DFT results

At the PET-OMat-S (machine-learned potential) level, AlCuPdZn in F-43m shows an energy of formation of -0.44 eV/atom.

At the r2SCAN meta-GGA level, AgCd2Cs3F9 in P-3m1 shows an energy of formation of -2.49 eV/atom.

According to LAK, BaI6KRbSr in R3 (remark: doubtful: it includes the strain energy of another functional's geometry) has an energy of formation of -2.00 eV/atom.

At the HSE06 hybrid DFT level, Mg2Se3Te2Zn3 in Cm shows an energy of formation of -0.94 eV/atom.

According to r2SCAN meta-GGA, NiV7 in Im-3m has an energy of formation of -0.05 eV/atom.

According to r2SCAN meta-GGA, Zn3Zr4 in I4/mmm has an energy of formation of -0.18 eV/atom.

At the r2SCAN meta-GGA level, AgBiF4 in P4/mmm shows an energy of formation of -2.12 eV/atom.

According to r2SCAN+SOC, Ag3CuS8Sn2Zn2 in P1 has an energy of formation of -0.48 eV/atom.

At the MACE-MPA-0 (machine-learned potential) level, AuCu2GaLu4 in R-3m shows an energy of formation of -0.53 eV/atom.

At the r2SCAN meta-GGA level, TaMnP in Pnma shows an energy of formation of -0.78 eV/atom.

At the DFT-LDA level, GaH2K in Cmcm shows an energy of formation of -0.33 eV/atom.

At the r2SCAN meta-GGA level, Ge4Rh4Y3 in Immm shows an energy of formation of -0.98 eV/atom.